Calculated properties

AlGaIn2P3Sb (No. 8) (-1% biaxial strain in the (001) plane) was studied in DFT-HSE06, where its lowest optical phonon at the zone centre (negative if imaginary) equals 61.79 cm⁻¹.
Within DFT-r2SCAN, NiAu2Zn5 (I4/mmm) (remark: metallic, and in good metals electrons carry most of the heat) is found to have a bulk over shear modulus of 4.76, a longitudinal sound speed of 3.81 km/s, a transverse sound speed of 1.54 km/s, a mean sound speed of 1.75 km/s, a Debye temperature of 215 K and a minimum lattice thermal conductivity of 0.66 W/(m K).
CaLa2Ga3 (P4/mmm) was studied in DFT-r2SCAN, where its width of hyperbolic range equals 0.00 eV and its mean interband ε2 from 800 to 2500 nm equals 33.
Within DFT-r2SCAN, CrV (Pm$\bar{3}$m) is found to have a mean Bader charge (V) of 0.45 e and a mean Bader charge (Cr) of -0.45 e.
α-Co$_2$Si (101) on bixbyite Tm$_2$O$_3$ (110) was studied in r2SCAN+rVV10 with HSE06 band edges (remark: this method failed a lab check: a barrier's change between two metals on one substrate; 4f levels left out), where its electron barrier equals 1.92 eV and its hole barrier equals 3.72 eV.
Within DFT-r2SCAN, Zn$_{12}$Cu$_5$Ba$_2$ (R$\bar{3}$m) is found to have a volume of 16.5 Å³/atom.
CsGdS2 (R-3m) was studied in r2SCAN+rVV10, where its vibrational free energy (50 K) equals 27 meV/atom, its vibrational free energy (100 K) equals 21 meV/atom, its vibrational free energy (200 K) equals -2 meV/atom, its vibrational free energy (298 K) equals -36 meV/atom, its vibrational free energy (600 K) equals -184 meV/atom and its vibrational free energy (1000 K) equals -440 meV/atom.
Within AMSET without the carriers' screening of phonons (r2SCAN's bands fitted to HSE06's, with spin-orbit coupling), Ga2SiTe (I-42d) is found to have a Seebeck coefficient with 10¹⁹ electrons per cm³ at 600 K by AMSET of -445 μV/K and a rate at which polar phonons scatter electrons in the pure crystal at 600 K of 34.3 per ps.
the crystalline Pd–a-Al$_2$O$_3$ interface was studied in r2SCAN with HSE06 band edges (remark: a learned potential made the glass; doubtful), where its hole barrier equals 3.291 eV.
Within DFT-r2SCAN, Ta5Al3C (P63/mcm) is found to have an interband ε2 (3 eV) of 15 and an interband ε2 (5 eV) of 9.0.
Mg$_2$MnP$_2$O$_8$ (P2$_1$/c) was studied in r2SCAN+U, where its elastic constant (C44) equals 52.1 GPa, its elastic constant (C55) equals 31.9 GPa, its elastic constant (C66) equals 37.3 GPa, its elastic constant (C15) equals -4.2 GPa, its elastic constant (C25) equals -5.1 GPa and its elastic constant (C35) equals -16.1 GPa.
N on the Se site in Ba$_6$Te$_3$SeS$_2$ (C2/m) was studied in r2SCAN+rVV10 with HSE06 band edges, where its emission width at 300 K (hole capture at charge -1) equals 0.41 eV.
Within r2SCAN+U, AuFeO$_3$ (C2/m) is found to have a bulk modulus of 130 GPa.
Sn$_2$Ru (I4/mcm) was studied in DFT-HSE06, where its bulk modulus equals 141 GPa.
Within OFR2, VMg$_4$SbAs$_6$ (Cm) (remark: doubtful: it includes the strain energy of another functional's geometry) is found to have an energy of formation of -0.26 eV/atom.
Within DFT-HSE06, In5GaS8 (I-4) (remark: doubtful: it includes the strain energy of another functional's geometry) is found to have an energy of formation of -0.54 eV/atom.